Calculated properties

Crystal & Symmetry & Method & Result \\
\hline
AuNiFe & Imm2, #44 & r2SCAN & magnetisation 1.13 T; spin polarisation at Fermi level -46 % \\
Ti3Pt & Pm-3n & r2SCAN & magnetisation 0.088 T; spin polarisation at Fermi level 3 % \\
Mn2Co4AlGe & R-3m & r2SCAN & magnetisation 1.16 T; spin polarisation at Fermi level 70 % \\
HfYGe & I4/mmm, #139 & r2SCAN & magnetisation 0.22 T; spin polarisation at Fermi level -2 % \\
Sc$_{2}$LiCs$_{3}$Cl$_{9}$ & P$\bar{3}$m1, #164 & r2SCAN+rVV10 & magnetisation 0.029 T; spin polarisation at Fermi level 100 % \\
ReHfNa$_{2}$O$_{6}$ & I4/m, #87 & r2SCAN & magnetisation 0.032 T; spin polarisation at Fermi level 14 % \\
MoCrO$_{4}$ & I4$_{1}$md, #109 & r2SCAN+U & magnetisation 0.73 T \\
RhCu$_{3}$Rb$_{2}$F$_{12}$ & R$\bar{3}$m, #166 & r2SCAN & magnetisation 0.077 T; spin polarisation at Fermi level -6 % \\
lithium cerium tetraphosphate & C2/c, #15 & r2SCAN+U & magnetisation 0.050 T \\
Cs3Ce2PuSe6 & C2/m & r2SCAN+rVV10 & magnetisation 0.20 T \\
IrNi$_{4}$La & Cmmm, #65 & r2SCAN & magnetisation 0.22 T; spin polarisation at Fermi level -23 % \\
pyrite-type iridium oxide & - & r2SCAN & magnetisation 0.25 T; spin polarisation at Fermi level 22 % \\
USc$_{3}$Ba$_{4}$O$_{12}$ & Im$\bar{3}$m, #229 & r2SCAN & magnetisation 0.039 T; spin polarisation at Fermi level -100 % \\
HfTi3Fe2 & P4/mmm & r2SCAN & magnetisation 0.044 T; spin polarisation at Fermi level -1 % \\
Hf$_{2}$Sc$_{3}$ & C2/c, #15 & r2SCAN & magnetisation 0.054 T; spin polarisation at Fermi level -18 % \\
IrRuNi$_{14}$ & Amm2, #38 & r2SCAN & magnetisation 0.74 T; spin polarisation at Fermi level -64 % \\